With a learned potential, harmonic, at constant volume, on a structure that the potential relaxed and DFT didn't, we obtain for B4O5S (space group P1) a harmonic vibrational heat capacity at T = 298 K using a machine-learning force field (MLFF) of 131 J/(mol K).
Calculations on BiF6Lu (space group P-6) with a learned potential, harmonic, at constant volume, on a structure that the potential relaxed and DFT didn't yield a harmonic vibrational heat capacity at T = 298 K using a machine-learning force field (MLFF) of 173.6 J/(mol K).
Calculations on F7GeLiMn (space group Pnn2) with a learned potential, harmonic, at constant volume, on a structure that the potential relaxed and DFT didn't yield a harmonic vibrational heat capacity at T = 298 K using a machine-learning force field (MLFF) of 200 J/(mol K).
With a learned potential, harmonic, at constant volume, on a structure that the potential relaxed and DFT didn't, we obtain for Rb2Ge2O3 (space group I213) a harmonic vibrational heat capacity at T = 298 K using a machine-learning force field (MLFF) of 151.2 J/(mol K).